Computed values

SrSc2Se4 (space group P2/m) was studied in r2SCAN+rVV10, where its cell volume V (Z = 1) equals 187.7 Å³. BiSbMnFeO₆ (space group R3) was studied in DFT (PBEsol), where its conventional cell volume (hexagonal axes) equals 352.7 Å³ and its number of formula units Z equals 3. TaMoC2 (space group P-3m1) was studied in DFT (PBE), where its conventional cell volume (Z = 1) equals 44.54 Å³ and its volume per atom equals 11.13 Å³. Within DFT (PBEsol), V₄Mo (space group R-3m) is found to have a unit cell volume (hexagonal axes) of 200.8 Å³ and a number of atoms in the cell of 15. NiCuAl₂ (space group P3m1) was studied in HSE12+SOC, where its unit-cell volume equals 53.45 Å³, its number of atoms in the cell equals 4 and its volume per atom equals 13.36 Å³. TaAlW₅Mo (space group R3m) was studied in DFT (PBEsol), where its volume of the unit cell (hexagonal axes) equals 377.6 Å³, its number of formula units Z equals 3 and its volume per atom equals 15.73 Å³. Within r2SCAN meta-GGA, Nb₂InB (space group P6₃/mmc) is found to have a unit cell volume of 132.2 Å³ and a number of formula units Z of 2. Mo₃AgS₃ (space group P6₃/m) was studied in PET-MAD-S 1.6 (machine-learned potential), where its unit cell volume equals 255.1 Å³ and its number of formula units Z equals 2. MnCo2Al (space group Fm-3m) was studied in HISS (remark: doubtful), where its unit-cell volume equals 221.3 Å³ and its number of formula units Z equals 4. Within r2SCAN meta-GGA, La₅RhSi₂ (space group Pnma) is found to have a unit cell volume of 923.2 Å³, a number of atoms in the cell of 32 and a volume per atom of 28.85 Å³. Within r2SCAN+rVV10, ordered TiS₀.₄Se₁.₆ (space group C2/m) is found to have a unit-cell volume (30 atoms) of 649.0 Å³. Within vdW-DF3-opt2, CuPt-ordered Ga₀.₅Al₀.₅As is found to have a volume of the conventional unit cell (hexagonal axes) of 278.8 Å³, a number of atoms in the cell of 12 and a volume per atom of 23.24 Å³. Hf5Tl2N3 (space group R-3m) was studied in r2SCAN meta-GGA, where its unit cell volume (hexagonal axes, 30 atoms) equals 472.0 Å³. Ba₃Ga₄O₉ (space group P-1) was studied in HSE06 hybrid DFT, where its unit-cell volume equals 537.9 Å³, its number of atoms in the cell equals 32 and its volume per atom equals 16.81 Å³. Within PBE+D3(BJ), zirconium(IV) selenide (space group P-3m1) is found to have a volume of the conventional unit cell of 72.48 Å³ and a number of atoms in the cell of 3. Within PBE+U, NaFeTi₂F₁₁ (space group C2/m) is found to have a cell volume V of 402.6 Å³ and a number of formula units Z of 2. Within PBE+D3(BJ), AsSb₃SeTe₅ (space group Cm) is found to have a unit cell volume of 585.0 Å³, a number of atoms in the cell of 20 and a volume per atom of 29.25 Å³. Within r2SCAN meta-GGA, Y₃ScC₂Te₂ (space group P3m1) is found to have a unit cell volume of 171.2 Å³ and a number of formula units Z of 1. Within r2SCAN meta-GGA, Ba₂Y₅Mg₆ (space group I4/mmm) is found to have a unit cell volume (26 atoms) of 830.2 Å³. Within HSE06+D3, Sn(NH₂)₂F₂ (space group C2/m) is found to have a cell volume of 166.7 Å³, a number of formula units Z of 2 and a volume per atom of 9.260 Å³. MgO (space group F-43m) was studied in SG4, where its unit cell volume (Z = 4) equals 95.30 Å³. Within r2SCAN meta-GGA, LaThAl₂ (space group Pmmn) is found to have a cell volume of 226.5 Å³, a number of atoms in the cell of 8 and a volume per atom of 28.31 Å³. Within r2SCAN+rVV10, RbKAgP (space group P2₁/m) is found to have a cell volume (8 atoms) of 231.3 Å³. Within r2SCAN meta-GGA, tin(II) tungstate (space group P2₁/c) is found to have a volume of the conventional unit cell (Z = 4) of 279.4 Å³ and a volume per atom of 11.64 Å³.